| compound | symmetry | method | result |
|---|---|---|---|
| W3Mo5 | Cmm2 | GGA-PBEsol | unit cell volume (16 atoms) 247.9 Å³; volume per atom 15.49 Å³ |
| Ge₂ZnS₂Te | P3̄m1 | GGA-PBEsol | volume of the unit cell (Z = 1) 120.3 Å³; volume per atom 20.04 Å³ |
| Na₃PaI₆Br₂ | C2/m | r2SCAN+rVV10 | volume of the conventional unit cell (24 atoms) 926.4 Å³ |
| LiBaAgHfS₄ | P4̄2c | MS1 | volume of the conventional unit cell 396.7 Å³; number of atoms in the cell 16 |
| Ge₂TeSe | Pm | r2SCAN+rVV10 | cell volume V 101.9 Å³; number of formula units Z 1 |
| CSi₇ | I4̄2m | DFT-LDA | unit cell volume 269.7 Å³; number of formula units Z 2 |
| IrRhPt₁₀ | I4/mmm | SevenNet-0 (machine-learned potential) | cell volume V (24 atoms) 371.9 Å³ |
| InAl₂N₂As | P3m1 | r²SCAN | conventional cell volume (6 atoms) 95.06 Å³ |
| In2Ga6As2Bi5Sb | Fmm2 | r²SCAN | unit cell volume (Z = 4) 1962 Å³ |
| B2 titanium nickelide | - | HSEsol | unit-cell volume (Z = 1) 26.74 Å³; volume per atom 13.37 Å³ |
| CaMg2AsSb | P3m1 | PET-OMAD-S (machine-learned potential) | unit cell volume (Z = 1) 126.3 Å³; volume per atom 25.26 Å³ |
| TlIn₂AlS₄ | C2/c | HSE | unit cell volume 1786 Å³; number of formula units Z 8 |